Computed values

When ZrNb4 (space group C2/m) is calculated with r2SCAN, the formation energy from the elements is 0.07 eV/atom. When Ag2Au2Bi (space group C2/m) is calculated with r2SCAN, the DOS at EF with SOC is 0.24 per eV per atom. When Ni3O(OH)4 (space group P-3m1) is calculated with r2SCAN+U+rVV10, the distance to the convex hull is 17 meV per atom and the density is 4.57 g cm⁻³. When mobile holes (h⁺) in tellurium dioxide (TeO2) (space group Ima2) is calculated with HSE06 + spin-orbit coupling, the highest power factor normalised by the relaxation time at 300 K is 14 ×10¹⁰ W/(m K² s), the highest power factor normalised by the relaxation time at 600 K is 28 ×10¹⁰ W/(m K² s) and the highest power factor normalised by the relaxation time at 900 K is 36 ×10¹⁰ W/(m K² s). When a Pd vacancy in Ta2Pd3Se8 (space group Pbam) (site 2a at 0 0 0) is calculated with r2SCAN with HSE06 band edges, the transition level ε(1+/2+) measured from the VBM is 0.35 eV, the transition level ε(1+/2+) measured down from the CBM is 0.88 eV, the transition level ε(0/1+) measured from the VBM is 0.56 eV, the transition level ε(0/1+) measured down from the CBM is 0.68 eV, the transition level ε(1-/0) measured from the VBM is 0.70 eV and the transition level ε(1-/0) measured down from the CBM is 0.54 eV. We ran r2SCAN on Cr3Se2S2 (space group C2/m) and found that its net magnetization is 0.90 T and its spin polarization P at the Fermi energy is 100 %. Experimentally, NaB(OH)4 (P-1) has a refractive index of 1.484 (at 589 nm, greatest principal value). When sodium tetrahydroxyborate (NaB(OH)4) (space group P2_1/c) is calculated with HSE06, the electronic dielectric constant is 2.17, the refractive index is 1.47, the birefringence δ is 0.043, the reflectivity below the band gap is 0.037 and the electronic polarizability is 5.62 Å³ per formula unit. We ran r2SCAN+rVV10 on La7SbP5 (space group Cmcm) and found that its number of electrons per f.u. not assigned to any atom is 0.05. When SrGa6 (space group P4/mmm) is calculated with r2SCAN, the resistivity × MFP, worst axis is 39.8 ×10⁻¹⁶ Ω m². When a chemically disordered alloy of HfxW1−xSe2 (x = 0.619) (space group P-3m1) is calculated with r2SCAN+rVV10, the mean atomic volume is 23.6 Å3/atom. Measurements on ZnSe (cubic, F-43m) find an electronic permittivity of 5.9. When ZnSe (space group R3m) is calculated with r2SCAN, the frequency of the most intense Raman mode is 202 1/cm, the percentage of the total Raman spectral area in the strongest line is 35, the Raman efficiency dS/dΩ of the most intense line is 9.1 ×10⁻⁹ per cm per sr, the total Raman efficiency S_tot is 26 ×10⁻⁹ per cm per sr and the Tr(ε∞)/3 is 6.33. We ran r2SCAN+rVV10 with HSE06 band edges on interstitial O in Ge3Sb2O9 (space group P6_3/m) (remark: further charges may be stable) and found that its ZPL energy for electron capture by the -1 charge state is 2.65 eV, its structural relaxation energy after a defect of charge -1 captures an electron is 1.70 eV, its average phonon energy ⟨ħω⟩ for electron trapping at a defect of charge -1 is 58 meV, its classical electron capture barrier ΔEb (initial charge -1) is 0.13 eV, its emission maximum assuming radiative electron capture by a center of charge -1 is 0.95 eV and its emission linewidth at 300 K for electron capture by the -1 charge state is 0.82 eV. When interstitial Li in aluminum fluoride (AlF3) (space group Cmcm) (in the growth that favours it most) is calculated with r2SCAN with HSE06 band edges, the formation energy at the VBM for charge state +1 is -6.19 eV, the formation energy at the VBM for charge state 0 is 3.17 eV and the formation energy at the VBM for charge state -1 is 14.14 eV. When a S vacancy in Ag2Al2TeS3 (space group C2) (site 4c at 0.25 0.29 0.7) is calculated with r2SCAN with HSE06 band edges, the emission linewidth at 300 K for hole capture by the -1 charge state is 0.31 eV. We ran PBEsol on HfSc2Ru3 (space group P4/mmm) (remark: doubtful) and found that its resistivity ρ at 300 K is 5.9 μΩ cm. We ran r2SCAN on Fr3Pb2F7 (space group I4/mmm) and found that its conduction-band effective mass parallel to the ab plane is 0.46 m_0 and its electron effective mass me* along the c direction is 1.0 m_0.